DFT results

Within r2SCAN+rVV10, Cu2MgGeTe4 (I-4) is found to have a unit cell volume of 448.6 Å³ and a number of atoms in the cell of 16.

the Y-Pd-Tl compound YPd6Tl (Fm-3m) was studied in r²SCAN, where its unit cell volume equals 538.9 Å³ and its number of formula units Z equals 4.